Computed values

EV93 run on PtTeSe4 (C2/m, #12), atomically thin sheet, 2 monolayers finished: surface EA = 4.4 eV
hybrid DFT (HSE06) run on cubic perovskite cesium strontium fluoride, (100) face, half a layer of CsF termination above SrF2, from the bulk band edges finished: surface EA = -0.2 eV